Simulation summary

Formula, Space group, Method, r2SCAN band gap with spin-orbit coupling [eV]
Ba9Ta2(N3)N9, #2, r2SCAN+SOC, 1.52
HgRh2Se4, #227, r2SCAN+SOC, 0.32
AgTeO3, #14, r2SCAN+SOC, 1.99
KTlS, #11, r2SCAN+SOC, 1.76